Simulation summary

Task: estimate the r2SCAN result for Mn4STe3 [R3m, rhombohedral] (remark: not the ground state).
Answer: unit cell volume (hexagonal axes) 712.7 Å³, number of formula units Z 3 and volume per atom 29.70 Å³

Task: estimate the r2SCAN result for La3NiBi [Pnma].
Answer: volume of the conventional unit cell 621.4 Å³, number of formula units Z 4 and volume per atom 31.07 Å³

Q: What does r2SCAN give for Ca5AgIn4 [P4/mmm]?
A: The volume of the unit cell is 276.5 Å³ and the number of formula units Z is 1.

Task: estimate the PBEsol result for Cs2GeBr4ClI [I4mm, tetragonal].
Answer: cell volume (Z = 2) 622.3 Å³ and volume per atom 34.57 Å³

Q: What does optPBE-vdW give for Ag3NO4 [P-43m, cubic]?
A: The unit cell volume is 108.9 Å³, the number of atoms in the cell is 8 and the volume per atom is 13.61 Å³.

Q: What does LDA give for CdCN2 (cadmium cyanamide) [R-3m, rhombohedral]?
A: The unit-cell volume (hexagonal axes, Z = 3) is 151.6 Å³.

Task: estimate the r2SCAN result for Ca2GeP2 [Cmc21, orthorhombic].
Answer: volume of the conventional unit cell (20 atoms) 449.8 Å³

Q: What does PET-OMAD-S (machine-learned potential) give for CuAl4 [R-3m, rhombohedral]?
A: The volume of the unit cell (hexagonal axes, Z = 3) is 225.2 Å³.

Task: estimate the r2SCAN+rVV10 result for Mo3VTe8 [Imm2].
Answer: unit cell volume 615.3 Å³ and number of atoms in the cell 24

Task: estimate the PBE+D3(BJ) result for BiTaTe4 [P2/m, monoclinic].
Answer: unit cell volume 181.6 Å³ and number of formula units Z 1

Q: What does HSE06+D3(BJ) give for Ge2STe3 [Cm, monoclinic]?
A: The volume of the conventional unit cell is 366.7 Å³ and the number of formula units Z is 2.

Task: estimate the r2SCAN result for WRu2Ir [Pmm2].
Answer: volume of the conventional unit cell 56.80 Å³, number of formula units Z 1 and volume per atom 14.20 Å³

Q: What does PBE give for CsCl-type lithium auride [Pm-3m, cubic]?
A: The unit cell volume is 31.06 Å³ and the number of formula units Z is 1.

Q: What does GFN1-xTB (tight binding) give for GaO [P63mc]?
A: The volume of the conventional unit cell (Z = 2) is 60.43 Å³.

Q: What does PBEsol give for Ti4Ag3AuHg8 [I4/mmm, tetragonal]?
A: The volume of the unit cell is 600.7 Å³ and the number of formula units Z is 2.

Task: estimate the r2SCAN+U result for LiNiF4 [C2/m, monoclinic].
Answer: volume of the conventional unit cell 121.0 Å³ and number of formula units Z 2

Q: What does SG4 give for Ta4P4Te3Se [C2, monoclinic]?
A: The volume of the conventional unit cell is 442.6 Å³ and the number of formula units Z is 2.

Task: estimate the r2SCAN result for NaPbLaSn(P2S6)2 [P1, triclinic].
Answer: unit cell volume (20 atoms) 465.4 Å³

Q: What does PBEsol give for SnSi3Ge6 [Cm]?
A: The cell volume V is 458.8 Å³ and the number of formula units Z is 2.

Q: What does PBE give for BiCl3 (bismuth chloride) [Pnma, orthorhombic]?
A: The conventional cell volume (16 atoms) is 517.9 Å³.

Task: estimate the MACE-MPA-0 (machine-learned potential) result for CdMg2O3 [I-4m2].
Answer: conventional cell volume 164.0 Å³ and number of atoms in the cell 12

Task: estimate the r2SCAN result for In2GaSb3 [Imm2, orthorhombic].
Answer: volume of the conventional unit cell 392.6 Å³ and number of formula units Z 2

Q: What does SCAN give for Cu3Au-type VIr3?
A: The unit-cell volume (Z = 1) is 53.10 Å³.

Task: estimate the revPBE result for CsS2 [I4/mmm, tetragonal].
Answer: unit-cell volume 241.4 Å³ and number of atoms in the cell 6

Task: estimate the PET-OMat-S (machine-learned potential) result for SrMg2SbBi [Cm, monoclinic].
Answer: unit cell volume (10 atoms) 317.6 Å³

Q: What does PBEsol give for Hf4NbMoN6 [Amm2, orthorhombic]?
A: The cell volume V is 263.0 Å³ and the number of formula units Z is 2.

Q: What does r2SCAN+D3(BJ)-ATM give for LaZn4Ga2 [P2/m, monoclinic]?
A: The volume of the unit cell (7 atoms) is 124.1 Å³.

Q: What does r2SCAN give for ErAu4 [I4/m, tetragonal]?
A: The cell volume V is 187.5 Å³ and the number of atoms in the cell is 10.

Q: What does rMS-RPBEl give for AuAs [P-3m1, trigonal]?
A: The conventional cell volume is 85.50 Å³ and the number of formula units Z is 2.

Q: What does r2SCAN give for Hf7O8N4 [P-1, triclinic]?
A: The unit-cell volume is 227.6 Å³ and the number of atoms in the cell is 19.

Q: What does r2SCAN+rVV10 give for ThRuP [P63/mmc, hexagonal]?
A: The conventional cell volume (Z = 2) is 116.9 Å³.

Q: What does PBEsol give for Fe2S3 (iron(III) sulfide) [R-3c, rhombohedral]?
A: The unit cell volume (hexagonal axes) is 397.8 Å³ and the number of formula units Z is 6.